First-principles data

[DFT-r2SCAN] Y5Sc4 (P63/mcm, no. 193): reflectance at 450 nm = 55 %, reflectance at 550 nm = 56 %, reflectance at 633 nm = 54 %, reflectance at 650 nm = 53 %
[DFT-r2SCAN] Pd2Pt3Cu3 (C2/m, no. 12): reflectance at 450 nm = 62 %, reflectance at 550 nm = 66 %, reflectance at 633 nm = 68 %, reflectance at 650 nm = 69 %
[DFT-r2SCAN] LaGaAl2 (Cmcm, no. 63): reflectance at 450 nm = 61 %, reflectance at 550 nm = 63 %, reflectance at 633 nm = 65 %, reflectance at 650 nm = 65 %
[DFT-r2SCAN] CrFe2 (P-3m1, no. 164): reflectance at 450 nm = 59 %, reflectance at 550 nm = 57 %, reflectance at 633 nm = 56 %, reflectance at 650 nm = 56 %
[DFT-r2SCAN] CuAg2Zn3 (Cmmm, no. 65): reflectance at 450 nm = 54 %, reflectance at 550 nm = 58 %, reflectance at 633 nm = 87 %, reflectance at 650 nm = 89 %
[DFT-r2SCAN] TiNiSb (F-43m, no. 216): reflectance at 450 nm = 49 %, reflectance at 550 nm = 47 %, reflectance at 633 nm = 43 %, reflectance at 650 nm = 42 %
[DFT-r2SCAN] Ba2Pd4GaGe3 (P-4m2, no. 115): reflectance at 450 nm = 44 %, reflectance at 550 nm = 65 %, reflectance at 633 nm = 66 %, reflectance at 650 nm = 68 %
[DFT-r2SCAN] LaRh2Sn (R-3m): reflectance at 450 nm = 53 %, reflectance at 550 nm = 55 %, reflectance at 633 nm = 54 %, reflectance at 650 nm = 53 %